* CaYHf<sub>8</sub>C<sub>3</sub>N<sub>7</sub>(0001) [R3m]: r²SCAN (remark: on the second side of (0001), N next to Ca, H to Ca and N) E<sub>a</sub>(NH<sub>3</sub>* dissociation, r2SCAN) 0.39 eV, DFT-r2SCAN transition-state energy for bond cleavage in NH<sub>3</sub> -0.64 eV